Computed values

β-B4LaO12Sc3 (No. 155)
functional: MACE-MPA-0+D3(BJ) (machine-learned potential)
unit cell volume (hexagonal axes, Z = 3): 672.4 Å³

Ba3CaTe2O9 (P-3m1)
functional: r²SCAN
unit cell volume: 230.1 Å³
number of atoms in the cell: 15
volume per atom: 15.34 Å³